DFT results

crystal; space group; case; functional; remark; result; experiment
Mn2KCs3Br8; P-3m1, trigonal; -; r²SCAN+U+rVV10; -; "convex hull distance ΔE_hull 69 meV atom⁻¹; volumetric mass density 3.61 g/cc"; -
YS2; C2/m; -; r²SCANh; -; "calculated minimum direct energy gap 3.10 eV; calculated band-gap energy (incl. SOC) 2.83 eV; volumetric mass density 3.69 g/cc; E_hull (compound itself excluded from the hull) 2 meV atom⁻¹"; YS2 (phase not stated): density 4.35 g/cm³ (x-ray)
diamond-cubic Ge; Fd-3m; interstitial Cu; r²SCAN with HSE06 band edges; -; "(0/+) defect level above the top of the valence band 0.76 eV; (0/+) defect level below the bottom of the conduction band 0.00 eV"; Ge (Fd-3m): defect level above the valence band 0.23 eV (single crystal, for Cu, interstitial, deep donor, DLTS), defect level above the valence band 0.23 eV (for Cu, interstitial Cu, deep donor, level H3, p-type, DLTS)
CsAs2Se3; Pnma, orthorhombic; Vac_Se, 8d: 0.12, 0.51, 0.34; r²SCAN+rVV10 with HSE06 band edges; further charges may be stable; "E_ZPL (electron capture, initial charge +1) 1.28 eV; relaxation energy for electron capture in charge state +1 0.73 eV; average vibrational quantum for electron capture by a centre of charge +1 9 meV; lower bound on the HR factor for electron capture at charge +1 76.8; classical electron capture barrier ΔEb (initial charge +1) 0.11 eV; free-to-bound emission peak (radiative electron capture, initial q = +1) 0.55 eV"; -
Zr0.75Sn0.25O2; P2_1/c, monoclinic; configurationally random alloy; HSE06; -; calculated VBM–CBM gap 5.00 eV; -
Sn2Pt2La; P2_1/m, monoclinic; -; r²SCAN; -; "bandwidth of hyperbolic dispersion 0.00 eV; average interband ε₂ between 800 and 2500 nm 35"; -
CoTeO3 (cobalt tellurite); Pnma, orthorhombic; -; r²SCAN; -; heat of formation -1.08 eV per atom; -
IrZrAs; Imm2, orthorhombic; -; r²SCAN; -; "Re εr at 633 nm wavelength 8.6; ε″(633 nm) 17"; -
PdMg3La4; P4/mmm, tetragonal; -; r²SCAN; -; "ε2 at 3 eV excluding the intraband (Drude) term 9.5; ε2 at 5 eV excluding the intraband (Drude) term 4.6"; -
TaCu3TeSe3; R3m, rhombohedral; -; r²SCAN; -; bulk modulus B0 37 GPa; -
V3Pd2; I4/mmm; -; r²SCAN; -; "V 3d contribution to N(EF) in states per eV per V atom 0.88; Pd 4d contribution to N(EF) in states per eV per Pd atom 0.31"; -
In3Au2CuLa3; P-62m, hexagonal; -; r²SCAN; -; heat of formation -0.76 eV per atom; -